Computed values

At the r2SCAN level, Ga3N2 in #6 shows a formation enthalpy of -0.48 eV/atom.